First-principles data

Task: estimate the r2SCAN result for Mn2GeSe4 (space group Pnma).
Answer: C44 22.5 GPa, C55 20.4 GPa and C66 22.5 GPa

Q: What does r2SCAN give for Sc4C2Se (space group Cmcm)?
A: The C44 is 74.0 GPa, the C55 is 81.4 GPa and the C66 is 90.3 GPa.

Q: What does r²SCAN+rVV10 give for C14H9Cl2N (space group P-1)?
A: The C45 is 1.4 GPa, the C46 is -1.4 GPa and the C56 is 1.5 GPa.

Task: estimate the r²SCAN+U result for cobalt hydroxybromide (space group C2/m).
Answer: C11 99.8 GPa, C12 56.4 GPa, C13 37.4 GPa, C22 91.1 GPa, C23 34.3 GPa and C33 111 GPa

Task: estimate the r²SCAN+rVV10 result for K2PuCl5 (space group Pnma).
Answer: C44 19.4 GPa, C55 10.4 GPa and C66 14.8 GPa

Task: estimate the r2SCAN result for YPd4Sn3 (space group Pm).
Answer: C44 36.8 GPa, C55 32.8 GPa, C66 40.8 GPa, C15 -2.8 GPa, C25 8.3 GPa and C35 2.1 GPa

Q: What does r²SCAN+rVV10 give for tungsten(IV) telluride (space group P-6m2) (remark: elastically unstable)?
A: The C11 is 126 GPa, the C12 is 22.5 GPa, the C13 is 5.0 GPa, the C33 is 31.9 GPa and the C44 is -7.0 GPa.

Task: estimate the r²SCAN+rVV10 result for Sr2CuGa (space group R3m).
Answer: C11 53.0 GPa, C12 18.4 GPa, C13 12.2 GPa, C33 25.3 GPa, C44 5.9 GPa and C14 2.5 GPa

Q: What does r2SCAN give for Sr2Ir4Ga3Sn (space group P-4m2)?
A: The C11 is 167 GPa, the C12 is 79.6 GPa, the C13 is 104 GPa, the C33 is 171 GPa, the C44 is 41.1 GPa and the C66 is 44.1 GPa.

Task: estimate the r²SCAN+rVV10 result for SbS8Cl3 (space group P-1).
Answer: C24 1.7 GPa, C25 0.8 GPa, C26 -2.0 GPa, C34 0.5 GPa, C35 -1.4 GPa and C36 0.0 GPa

Q: What does r2SCAN give for Ag2P2O7 (space group C2/c)?
A: The C46 is 11.6 GPa.

Task: estimate the r2SCAN result for Sr2Pd3Ga4Sn (space group P-4m2).
Answer: C11 105 GPa, C12 53.4 GPa, C13 71.2 GPa, C33 113 GPa, C44 30.3 GPa and C66 16.9 GPa